Calculated properties

When Ba1 Nb2 O15 Sr4 Ta2 (P3m1) is calculated with SevenNet-l3i5+D3(BJ) (machine-learned potential), the unit cell volume is 330.7 Å³ and the number of formula units Z is 1.
We ran r2SCAN on H6 Sc1 Th2 (Immm) and found that its volume of the unit cell (18 atoms) is 219.8 Å³ and its volume per atom is 12.21 Å³.
We ran r2SCAN on Hf2Zr4Ni3Pt3Ge6 (P-4m2) and found that its unit cell volume (Z = 1) is 325.8 Å³.
We ran r2SCAN on H1 I1 O1 Pb1 (Pnma) and found that its volume of the conventional unit cell is 353.7 Å³ and its number of formula units Z is 4.
When In3AlP4 (I-43m) is calculated with LDA, the volume of the unit cell is 303.2 Å³ and the number of atoms in the cell is 16.
We ran r2SCAN+U+rVV10 on Cr3 Fe2 O12 (Pbcn) and found that its conventional cell volume is 968.3 Å³, its number of formula units Z is 4 and its volume per atom is 14.24 Å³.
When Ga3 In1 N3 Sb1 (P3m1) is calculated with rVV10, the cell volume is 133.4 Å³ and the number of atoms in the cell is 8.
When Na3SbS4 (Cmc21) is calculated with PBE, the cell volume is 770.2 Å³ and the number of formula units Z is 4.
When Ni3 Ti5 (P4/mmm) is calculated with MEAM (force field), the unit cell volume is 113.4 Å³ and the number of atoms in the cell is 8.
When berlinite (AlPO4) is calculated with r2SCAN, the unit cell volume (18 atoms) is 232.8 Å³.
When LaZrBiO6 (P312) is calculated with MACE-MPA-0 (machine-learned potential), the cell volume (Z = 1) is 141.2 Å³.
We ran SevenNet-0 (machine-learned potential) on Ag3 Nb1 Pd1 Pt1 (P1) and found that its unit-cell volume is 202.2 Å³, its number of formula units Z is 2 and its volume per atom is 16.85 Å³.